CsO2I [C2/c]; HSE06; theoretical bandgap energy: 2.97 eV
C15H9N3O2 [P-1]; r2SCAN+rVV10; linear pressure coefficient of Eg: -93.4 meV/GPa; theoretical ∂Eg/∂(ln V): 1.25 eV; theoretical rate of change of the minimum vertical gap with the natural logarithm of volume: 1.18 eV; B: 13.4 GPa